At the r2SCAN+rVV10 level, AgHgBrF2 (P21/m) shows a unit cell volume (10 atoms) of 188.6 Å³.

According to PET-OMAD-S (machine-learned potential), B1 cesium fluoride has a unit cell volume of 210.2 Å³ and a number of atoms in the cell of 8.

At the PBEsol level, Ta6PtAg (Pm-3, cubic) shows a conventional cell volume of 137.0 Å³ and a number of atoms in the cell of 8.

At the WC level, Pb2AlTaO6 (Fm-3m, cubic) shows a unit-cell volume (Z = 4) of 483.2 Å³.

At the PBE+D3(BJ) level, In4S3Te3 (C2/m) shows a cell volume of 523.2 Å³ and a number of atoms in the cell of 20.

According to PBEsol, TiHfCN (P4/mmm, tetragonal) has a conventional cell volume (Z = 1) of 43.08 Å³ and a volume per atom of 10.77 Å³.

At the PBE level, TiO2 (P42/nmc) shows a conventional cell volume (6 atoms) of 61.21 Å³ and a volume per atom of 10.20 Å³.

According to r2SCAN+D3(BJ), Hf2PtS4Se2 (P3m1, trigonal) has a unit-cell volume (9 atoms) of 199.2 Å³.